orthorhombic GeAsSe(001)/hexagonal CdSe(11-20) stack / r²SCAN+rVV10 with HSE06 band edges / VBO (GeAsSe − CdSe) 0.0210 eV / CBO (GeAsSe − CdSe) 0.841 eV
Pd<sub>5</sub>Au<sub>7</sub> [Imm2] / r2SCAN meta-GGA / atomic volume 16.4 Å^3/atom
Cu<sub>2</sub>NiO<sub>4</sub> [C2/c], at a temperature of 600 K / r²SCAN+U / a-axis κ<sub>ph</sub> within one 100 nm crystallite 2.9 W/m-K / κ<sub>L</sub> ∥ b (within one 100 nm grain) 3.5 W/m-K / lattice contribution to the thermal conductivity along c within one grain of size 100 nm 2.9 W/m-K
Na<sub>4</sub>Tl<sub>4</sub>Al<sub>6</sub>Si<sub>6</sub>O<sub>24</sub>BrF (111) [P23] / r2SCAN meta-GGA / surface energy 0.96 J m⁻²
Hf–Si–O glass (16.7 at.% Hf, 16.7 at.% Si and 66.7 at.% O), Fe replacing Si (Fe<sub>Si</sub>), mean value for the sites sampled / r2SCAN meta-GGA (remark: the same calculation in HSE06 failed its lab check; a learned potential made the glass) / transition level ε(+/0) measured from the VBM 0.38 eV / acceptor ionization energy (0/−) 1.30 eV / transition level ε(−/2−) measured from the VBM 3.49 eV / transition level ε(2−/3−) measured from the VBM 4.61 eV / transition level ε(+/−) measured from the VBM 0.84 eV
Ca4Ir2TiPtN4 [Fmmm] / r2SCAN meta-GGA / density of states N(E) averaged over approximately E<sub>F</sub> ± 0.4 eV 0.350 states/eV per atom
Cu3Au2Sn [C2/m], -2% biaxial strain in the (010) plane / DFT (PBEsol) / minimum optical phonon frequency ω<sub>min</sub> at the Γ point (imaginary modes negative) 70.87 1/cm
Ge2TiSiO8 [Pmmm] / MACE-MPA-0+D3(BJ) (machine-learned potential) / enthalpy of formation -2.44 eV/atom
ReCu3Si8P12 [P1] / r2SCAN meta-GGA / largest atomic magnetic moment 0.24 Bohr magnetons / magnetization 0.00 T / ferromagnetic stabilization energy relative to the lowest competing magnetic order -21 meV per magnetic atom
sillenite Bi<sub>12</sub>GeO<sub>20</sub> / r²SCAN+rVV10 / enthalpy of formation -1.43 eV/atom
LaRu<sub>2</sub>GeP [I4mm] / r2SCAN meta-GGA / atomic volume 17.9 Å^3/atom
V6CrCo [Cmmm] / r2SCAN meta-GGA / Curie–Weiss θ 11 K
lithium strontium hexafluoroaluminate [P-31c], electron carriers / r²SCAN + SOC / thermopower S with 1e+18 carriers/cm³ at 900 K -568 uV/K / thermopower S with 1e+19 carriers/cm³ at 900 K -371 uV/K / thermopower S with 1e+20 carriers/cm³ at 900 K -186 uV/K
Zn<sub>2</sub>CoF<sub>6</sub> [C2] / r²SCAN+U / largest atomic magnetic moment 2.63 Bohr magnetons / magnetization 0.00 T / ferromagnetic stabilization energy relative to the lowest competing magnetic order -17 meV per magnetic atom
RbPHSe<sub>3</sub> [C2/m] / r²SCAN+rVV10 shifted to the HSE06 gap / refractive index at 589 nm for light polarized along b 2.45 / refractive index at 589 nm at 36° to the c axis 2.50 / n(589 nm) at 49° from the a axis 2.58
CuZn<sub>2</sub>Ga [Pmm2] / r2SCAN meta-GGA / atomic volume 13.8 Å^3/atom
Ca4Mg3FeSi8O24 [P1] / r²SCAN+U / shear modulus G 67.9 GPa / elastic modulus (E) 170 GPa / Poisson ratio (ν) 0.25 / mass per unit volume 3.37 g/cm^3 / K 111 GPa / universal anisotropy index A^U 0.42
B2 cobalt monoaluminide, shear strain of +3% between the [001] and [110] directions / DFT-LDA / minimum optical phonon frequency ω<sub>min</sub> at the Γ point (imaginary modes negative) 329.3 1/cm
BaIn<sub>2</sub>Te<sub>2</sub>Se<sub>2</sub> [Cccm] / r²SCAN+rVV10 shifted to the HSE06 gap / calculated onset energy in excess of the band gap E<sub>g</sub> 0.46 eV / threshold energy for direct absorption of 10 per micrometer 2.96 eV / direct absorption coefficient at 589 nm 0.00 per μm / ideal solar conversion efficiency of a 0.5 micron thick PV cell without phonon-assisted absorption 7.2 %
BaPdPtGa<sub>2</sub> [I-4m2] / r2SCAN meta-GGA / unscreened Drude plasma energy 5.01 eV / lowest principal unscreened plasma frequency 4.37 eV / ħω of the lowest plasmon 11.62 eV / localized surface plasmon resonance quality factor −ε<sub>1</sub>/ε<sub>2</sub> at 633 nm 0.81 / solar absorptance of an opaque sample 36 % / luminous transmittance T<sub>lum</sub> for a 10 nm thin film 46 %
Lu<sub>2</sub>ZrTaN<sub>4</sub> [P2/m] / r2SCAN meta-GGA / atomic volume 12.1 Å^3/atom
Yb6Mn23 [Fm-3m] / r2SCAN meta-GGA / size of the spin moment per ytterbium atom with spin-orbit interaction included 0.15 Bohr magnetons / net spin moment with SOC 29.66 μB per formula unit
CaTiTeO<sub>6</sub> [P-31c] / r2SCAN meta-GGA / mean on-site interatomic force constant (IFC) for Ca 101 N/m / mean on-site interatomic force constant (IFC) for Ti 355 N/m / mean on-site interatomic force constant (IFC) for Te 751 N/m / mean on-site interatomic force constant (IFC) for O 233 N/m
K3VBr6 [R-3c] / r²SCAN+U+rVV10 / average spin moment per V atom including induced moments 2 Bohr magnetons
Ca2Au6Ga [P-3m1] / r2SCAN meta-GGA (remark: metallic, and in good metals electrons carry most of the heat) / ratio of bulk modulus to shear modulus 8.19 / P-wave velocity V<sub>P</sub> 3.00 km s⁻¹ / v<sub>t</sub> 0.97 km s⁻¹ / mean sound speed 1.11 km s⁻¹ / Debye temperature T<sub>D</sub> 121 K / lower limit of lattice thermal conductivity 0.37 W/m-K
BaPbSn2Se4 [P2/m] / r²SCAN+rVV10 / effective electron mass in the b direction 0.12 m0 / [101]-direction electron mass 0.12 m0 / [10−1]-direction electron mass 0.65 m0
KLiTe [P4/nmm] / AMSET without the carriers' screening of phonons (r²SCAN's bands fitted to HSE06's, with spin-orbit coupling) / hole mobility at 600 K (AMSET) 4 cm²/(V s) / AMSET power factor S²σ at optimal hole doping at 600 K 2.3 μW/(cm K²) / S (AMSET, p = 10¹⁹ cm⁻³, T = 600 K) 407 uV/K / peak p-type ZT at 600 K with an assumed lattice thermal conductivity 0.13 / μ<sub>h</sub> (AMSET, 600 K, second-best axis) 5 cm²/(V s) / 1/τ<sub>POP</sub> (holes, pure crystal, 600 K) 462.9 per ps
YSc<sub>2</sub>In<sub>9</sub> [P4/mmm] / r2SCAN meta-GGA / bulk modulus B<sub>0</sub> 63 GPa
Ca<sub>2</sub>FeSn<sub>2</sub> [C2/m] / r2SCAN meta-GGA / average Bader charge of Ca 1.36 e / average Bader charge of Fe -0.15 e / average Bader charge of Sn -1.29 e
Hf<sub>5</sub>Co<sub>2</sub>Bi<sub>2</sub> [Cmce] / r2SCAN meta-GGA / N(E<sub>F</sub>) with SOC 0.66 per eV per atom
RhGa on diamond(001) / r²SCAN with HSE06 band edges (remark: this method failed its lab check) / electron Schottky barrier 4.57 eV / hole Schottky barrier 0.73 eV
stannite Ag2CdGeSe4 [I-42m], Ge on Cd's site / r²SCAN+rVV10 with HSE06 band edges / number of unpaired electrons in the +2 charge state 0.00 / number of unpaired electrons in the +1 charge state 1 / number of unpaired electrons in the 0 charge state 0.00